DFT results

According to PBEsol, monoclinic Pb6S2SeTe3 [C2/m, No. 12] has an optical constant k at λ = 193 nm of 1.433.